First-principles data

[HSE06 hybrid DFT] HfO2 in #29, Sc atom occupying a Hf lattice site paired with a Si atom occupying a Hf lattice site (remark: the host may rearrange around Sc_Hf–Si_Hf(+1)): magnetic moment (q = +1) = 2 μ_B